Calculated properties

Within DFT-HSE06, S on N's site in Ta3N5 (Cmcm) (site 8f at 0 0.05 0.12) (remark: further charges may be stable) is found to have a transition level above valence band (+1/0) of 2.24 eV and a transition level below conduction band (+1/0) of 0.00 eV.
Within DFT-HSE06, a defect pair of S on the N site and C on the N site (S_N–C_N) in GaN is found to have a transition level above valence band (+1/0) of 0.50 eV and a transition level below conduction band (+1/0) of 2.69 eV.
Within r²SCAN with HSE06 band edges, H at an interstitial site (Hᵢ) in monoclinic YAl₇N₈ (Cm, monoclinic) is found to have a transition level above valence band (+1/-1) of 3.07 eV and a transition level below conduction band (+1/-1) of 1.46 eV.
Within DFT-HSE06, the Al self-interstitial (Alᵢ) in orthorhombic MgAl₂S₄ (Pnma, orthorhombic) is found to have a transition level above valence band (+3/+1) of 2.23 eV and a transition level below conduction band (+3/+1) of 1.84 eV.
Within r²SCAN with HSE06 band edges, H at an interstitial site (Hᵢ) in triclinic BaSi₇P₁₀ (P1, triclinic) (remark: further charges may be stable) is found to have a transition level above valence band (+1/-1) of 1.35 eV and a transition level below conduction band (+1/-1) of 0.03 eV.
A Sb vacancy (V_Sb) in trigonal SrMg₂Sb₂ (P3̄m1, trigonal) was studied in DFT-HSE06 (remark: further charges may be stable), where its transition level above valence band (+2/+1) equals 0.12 eV, its transition level below conduction band (+2/+1) equals 1.37 eV, its transition level above valence band (+1/0) equals 1.48 eV and its transition level below conduction band (+1/0) equals 0.02 eV.
Within DFT-HSE06, the Ta self-interstitial (Taᵢ) in M'-LuTaO₄ (P2/c, monoclinic) is found to have a transition level above valence band (+2/+1) of 3.80 eV, a transition level below conduction band (+2/+1) of 1.95 eV, a transition level above valence band (+1/0) of 4.42 eV, a transition level below conduction band (+1/0) of 1.33 eV, a transition level above valence band (0/-1) of 4.73 eV and a transition level below conduction band (0/-1) of 1.02 eV.
Interstitial N in Hf2ON2 (P1) was studied in DFT-HSE06 (remark: further charges may be stable), where its transition level above valence band (0/-1) equals 1.63 eV and its transition level below conduction band (0/-1) equals 1.52 eV.